Simulation summary

- Fe5O8 (space group F-43m), double counting: following, bands: pbesol, kelvin: 600: PBEsol+DMFT at 600 K relative change in resistivity for a tenfold reduction in the assumed scattering rate 21 %, thermoelectric power factor S²σ of the paramagnetic phase at 600 K from DMFT 15.8 μW/(cm K²), paramagnetic DMFT electronic thermal conductivity at 600 K 1.2 W/(m K)
- La$_3$Mn$_4$Sn$_4$ (space group Immm): r2SCAN+DMFT at 600 K with a fixed double counting relative change in resistivity for a tenfold reduction in the assumed scattering rate 5 %, thermoelectric power factor S²σ of the paramagnetic phase at 600 K from DMFT 0.9 μW/(cm K²), paramagnetic DMFT electronic thermal conductivity at 600 K 4.7 W/(m K)